DFT results

We ran r²SCAN with HSE06 band edges on Ni<sub>Zr</sub> in N<sub>2</sub>O<sub>3</sub>Zr<sub>3</sub> (Cmcm) (site 4c at 0 0.19 0.25) and found that its transition level above valence band (-2/-3) is 3.84 eV, its transition level below conduction band (-2/-3) is 0.24 eV, its transition level above valence band (-3/-4) is 4.04 eV and its transition level below conduction band (-3/-4) is 0.04 eV.
When interstitial Ge in Ca4GeP4 (P42/nmc) is calculated with r²SCAN with HSE06 band edges (remark: further charges may be stable), the transition level above valence band (+1/0) is 0.78 eV and the transition level below conduction band (+1/0) is 0.03 eV.
We ran DD-RSH-CAM on Nb<sub>i</sub> in tetragonal NbO<sub>4</sub>Y (I4<sub>1</sub>/a) and found that its transition level above valence band (+5/+3) is 3.49 eV, its transition level below conduction band (+5/+3) is 3.14 eV, its transition level above valence band (+3/+2) is 3.91 eV, its transition level below conduction band (+3/+2) is 2.73 eV, its transition level above valence band (+2/+1) is 4.11 eV and its transition level below conduction band (+2/+1) is 2.52 eV.
When H<sub>i</sub> in In<sub>2</sub>P<sub>4</sub>Sr<sub>3</sub> (Pnnm) is calculated with HSE, the transition level above valence band (+1/-1) is 1.05 eV and the transition level below conduction band (+1/-1) is 0.28 eV.
When V<sub>O</sub> in BBaF<sub>2</sub>GaO<sub>3</sub> (P6<sub>3</sub>/m) is calculated with DD-RSH-CAM (remark: further charges may be stable), the transition level above valence band (+2/0) is 5.18 eV and the transition level below conduction band (+2/0) is 4.50 eV.
When Ga on In's site next to Mo on In's site in bixbyite In2O3 (Ia-3) is calculated with HSE, the transition level above valence band (+3/+2) is 1.67 eV, the transition level below conduction band (+3/+2) is 0.93 eV, the transition level above valence band (+2/+1) is 2.46 eV and the transition level below conduction band (+2/+1) is 0.15 eV.
We ran r²SCAN with HSE06 band edges on N on O's site in Sr3CaHf4O12 (Pm) (site 2c at 0.71 0.29 0.69) (remark: further charges may be stable) and found that its transition level above valence band (+3/+2) is 1.48 eV and its transition level below conduction band (+3/+2) is 4.42 eV.
We ran r²SCAN with HSE06 band edges on C<sub>B</sub> in B<sub>4</sub>MoY (Pbam) (site 4h at 0.11 0.55 0.5) and found that its transition level above valence band (+1/0) is 0.52 eV and its transition level below conduction band (+1/0) is 0.01 eV.